Ge(TeO3)2 (P21/c), Al on Ge's site / HSE06 / transition level above valence band (0/-1): 0.79 eV / transition level below conduction band (0/-1): 4.59 eV
beta-copper pyrovanadate / r2SCAN / distance to the next valence band of its spin: 0.01 eV
rhombohedral K4In3RuO8 (No. 166) / r2SCAN shifted to the HSE06 gap / refractive index at long wavelengths: 1.95 / electronic permittivity: 3.80 / refractive index at 589 nm: 2.02 / birefringence at long wavelengths: 0.139 / birefringence at 589 nm: 0.205 / onset of direct absorption at 1 per μm: 2.26 eV
amorphous 90.5Ta2O5–9.5HfO2 (mol%) / r2SCAN+rVV10 (remark: a learned potential made the glass; this method failed its lab check; its conductivities tend to be low) / Allen-Feldman thermal conductivity (100 K): 0.350 W/(m K) / Allen-Feldman thermal conductivity (150 K): 0.472 W/(m K) / Allen-Feldman thermal conductivity (200 K): 0.560 W/(m K) / Allen-Feldman thermal conductivity (250 K): 0.626 W/(m K) / Allen-Feldman thermal conductivity (400 K): 0.738 W/(m K) / Allen-Feldman thermal conductivity (500 K): 0.776 W/(m K)
monoclinic CrSiO3 (No. 15) / r2SCAN+U / energy above hull: 110 meV/atom / density: 3.69 g/cm³
rhombohedral MnAl2GeO6 (No. 146) / r2SCAN+U / volume: 9.3 Å³/atom
trigonal PbSn2PoTe2(01-11) surface (No. 156) / r2SCAN+rVV10 / surface energy: 0.39 J/m2
La2ScSb2 (P4/mbm) / r2SCAN+rVV10 / electrons per atom (filled shells, Sb 5s): 1.5 / band centre from the Fermi level (filled shells, Sb 5s): -9.57 eV / electrons per atom (filled shells, Sb 5p): 3.7 / band centre from the Fermi level (filled shells, Sb 5p): -2.88 eV
MgInF3 (Pm-3m) / HSE06 / calculated band gap: 3.70 eV
tetragonal PbBiO2At (No. 107) / r2SCAN / field gradient Vzz (Pb): -16.6 ×10²¹ V/m² / field gradient's asymmetry (Pb): 0.00 / field gradient Vzz (Bi): -15.6 ×10²¹ V/m² / field gradient's asymmetry (Bi): 0.00 / quadrupole coupling size (Bi): 160 MHz / highest NQR line (Bi): 26.6 MHz
monoclinic CuNiV4O12 (No. 5), T = 300 K / r2SCAN+U / median free path (heat carriers): 9.4 nm / median speed (heat carriers): 2.6 km/s / median lifetime (heat carriers): 3.4 ps
tetragonal Sr5Pb3 (No. 140) / r2SCAN / resistivity times mean free path along worst axis: 298 ×10⁻¹⁶ Ω m²